DFT results

According to ensemble Monte Carlo (on r2SCAN's valleys corrected by HSE06, with an input set by hand), InGaSe$_3$ [Cmc2$_1$] (bands: hse06, direction: fastest, kelvin: 300, field: 100, length: 50, height: 0.8) (remark: with an input chosen by hand) has an average electron transit velocity for the first 50 nm traveled in a 100 kV/cm field of 1.89 10⁷ cm/s and a Monte Carlo electron mobility along the field of 520 cm² V⁻¹ s⁻¹.